[r²SCAN+rVV10] monoclinic Cu₂HgSiTe₃Se [Cm]: mean phonon frequency (Cu) = 124 cm-1, mean phonon frequency (Hg) = 60 cm-1, mean phonon frequency (Si) = 318 cm-1, mean phonon frequency (Te) = 119 cm-1, mean phonon frequency (Se) = 151 cm-1
[DFT-r2SCAN] Na3Y3(BO3)4 [P63mc]: mean phonon frequency (Na) = 181 cm-1, mean phonon frequency (Y) = 196 cm-1, mean phonon frequency (B) = 902 cm-1, mean phonon frequency (O) = 471 cm-1
[DFT-r2SCAN] triclinic Tb₂Cu(SO₄)₂(TeO₃)₂ [P1̄]: mean phonon frequency (Tb) = 132 cm-1, mean phonon frequency (Cu) = 206 cm-1, mean phonon frequency (Te) = 186 cm-1, mean phonon frequency (S) = 685 cm-1, mean phonon frequency (O) = 478 cm-1
[DFT-r2SCAN] pyrite-type lead dioxide [Pa3̄]: mean phonon frequency = 295 cm-1, Debye temperature of the mean phonon frequency = 565 K, widest phonon gap = 74 cm-1, zero point energy = 54.8 meV/atom, isochoric specific heat at 298 K = 0.256 J/(g K)
[r²SCAN+U] monoclinic SrVSi₂O₆ [C2/c]: mean phonon frequency (Sr) = 143 cm-1, mean phonon frequency (V) = 257 cm-1, mean phonon frequency (Si) = 583 cm-1, mean phonon frequency (O) = 504 cm-1
[DFT-r2SCAN] monoclinic Ag₂CuF₆ [P2₁/c]: mean phonon frequency (Ag) = 140 cm-1, mean phonon frequency (Cu) = 227 cm-1, mean phonon frequency (F) = 258 cm-1
[DFT-r2SCAN] monoclinic Ca₂P₂S₆ [P2₁/c]: mean phonon frequency (Ca) = 144 cm-1, mean phonon frequency (P) = 421 cm-1, mean phonon frequency (S) = 240 cm-1
[DFT-r2SCAN] monoclinic AuCrSe₄ [P2/m]: mean phonon frequency (Au) = 111 cm-1, mean phonon frequency (Cr) = 221 cm-1, mean phonon frequency (Se) = 154 cm-1
[DFT-r2SCAN] Chevrel-phase YMo₆S₈: mean phonon frequency (Y) = 74 cm-1, mean phonon frequency (Mo) = 227 cm-1, mean phonon frequency (S) = 277 cm-1
[r²SCAN+U] rhombohedral Ni₂ScSbO₆ [R3]: mean phonon frequency (Ni) = 224 cm-1, mean phonon frequency (Sc) = 280 cm-1, mean phonon frequency (Sb) = 241 cm-1, mean phonon frequency (O) = 459 cm-1
[DFT-r2SCAN] monoclinic IrN₂ (iridium pernitride) [P2₁/c]: mean phonon frequency (Ir) = 218 cm-1, mean phonon frequency (N) = 685 cm-1
[DFT-r2SCAN] melilite-type Ca₂BeSi₂O₇: mean phonon frequency (Ca) = 211 cm-1, mean phonon frequency (Be) = 650 cm-1, mean phonon frequency (Si) = 597 cm-1, mean phonon frequency (O) = 504 cm-1
[DFT-r2SCAN] triclinic Rb₂Li₂SiO₄ [P1̄]: mean phonon frequency (Rb) = 89 cm-1, mean phonon frequency (Li) = 452 cm-1, mean phonon frequency (Si) = 573 cm-1, mean phonon frequency (O) = 436 cm-1
[DFT-r2SCAN] orthorhombic SrGeOS₂ [P2₁2₁2₁]: mean phonon frequency (Sr) = 105 cm-1, mean phonon frequency (Ge) = 257 cm-1, mean phonon frequency (O) = 477 cm-1, mean phonon frequency (S) = 223 cm-1